DFT results

Formula & Space group & Theory & Sommerfeld coefficient [mJ/(mol K²)] \\
\hline
hexagonal NbPtZn & P-6m2 & PBEsol+DMFT & 3.168 \\
orthorhombic Ni2Cu5 & Immm & PBEsol+DMFT & 11.585 \\